AgCuCdSiSe4 (space group I-4) by SevenNet-0 (machine-learned potential) -> average volume per atom 24.8 Å3/atom